r²SCAN+rVV10 predicts that orthorhombic In3SnI5 (P212121) has a magnetic moment of 0.00 μB/formula unit.
HSE06 predicts that luzonite Ga3AlAs4 (P-43m) has a total spin moment of 0.00 μB per formula unit.
r²SCAN+U predicts that monoclinic CaMoF6 (P21/c) (remark: the magnetic order is undecided) has a total spin moment per formula unit of 2.0 μB.
HSE06 predicts that BaSrInSbO6 (R3) has a magnetic moment per formula unit of 0.00 μB.